DFT results

(H3O)Na3(UO2)2(SeO3)4·H2O (P-1) by r2SCAN+rVV10 -> mean Bader basin volume (Na) 8.6 Å³, mean Bader basin volume (U) 14.4 Å³, mean Bader basin volume (H) 1.6 Å³, mean Bader basin volume (Se) 16.1 Å³, mean Bader basin volume (O) 16.3 Å³
MnZrSe4 (C2/m) by r2SCAN+rVV10 -> highest phonon frequency 267 cm-1, mean phonon frequency 148 cm-1, Debye temperature of the mean phonon frequency 284 K, widest phonon gap 0 cm-1, zero point energy 27.5 meV/atom, isochoric specific heat at 298 K 0.308 J/(g K)
Lu5CuSe6S2 (R3m) by PET-MAD-S 1.6 (machine-learned potential) (remark: without LO-TO splitting) -> highest zone-center phonon 324 cm-1
YCrO4F (C2/m), holes by HSE06 with spin–orbit coupling (remark: The holes are so heavy that they may hop rather than move in bands, which the calculation assumes) -> Seebeck coefficient at 900 K (doping 1e+18 per cm³) 830 μV/K, Seebeck coefficient at 900 K (doping 1e+19 per cm³) 632 μV/K, Seebeck coefficient at 900 K (doping 1e+20 per cm³) 433 μV/K, Seebeck coefficient at 900 K (doping 1e+21 per cm³) 232 μV/K